Calculated properties

| Crystal | Space group | Functional | Result |
|---|---|---|---|
| SrCoAl2 | P21/m, no. 11 | DFT-PBEsol | volume of the unit cell 161.0 Å³; number of atoms in the cell 8; volume per atom 20.13 Å³ |
| ordered InP0.5As0.5 | R3m, no. 160 | DFT (r2SCAN) | conventional cell volume (hexagonal axes, 24 atoms) 649.8 Å³ |
| Be4ZnS5 | I-4m2, no. 119 | DFT (r2SCAN) | cell volume (20 atoms) 308.7 Å³; volume per atom 15.43 Å³ |
| In8PAs7 | I-42m, no. 121 | MACE-MPA-0+D3(BJ) (machine-learned potential) | unit-cell volume 906.5 Å³; number of formula units Z 2 |
| wurtzite ZnSe | P63mc, no. 186 | DFT-PBEsol | unit cell volume 89.47 Å³; number of formula units Z 2 |
| FeBr2 | Pnnm, no. 58 | HSE06+D3 | unit cell volume 142.6 Å³; number of atoms in the cell 6 |
| Hg6S3Se2Te | P3m1 | MACE-MPA-0 (machine-learned potential) | unit-cell volume (12 atoms) 360.7 Å³; volume per atom 30.06 Å³ |
| C30H28O4S4 | P-1, no. 2 | r²SCAN+rVV10 | unit cell volume 646.8 Å³; number of formula units Z 1 |